r2SCAN+rVV10 predicts that CaMgSn2Se4 (P2/m, No. 10) has an electron density-of-states effective mass of 0.31 m₀, a conduction band effective density of states Nc at 300 K of 4.3e+18 per cm³, a splitting between the lowest and second-lowest conduction bands of 0.92 eV, a hole effective mass of 0.28 m₀, an effective hole mass for density of states calculations of 0.27 m₀ and a NV (300 K) of 3.5e+18 per cm³.